Q: What does r²SCAN with HSE06's shift give for amorphous In66Al20Zn14 oxide (remark: a learned potential made the glass)?
A: The index of refraction at 633 nm is 2.042.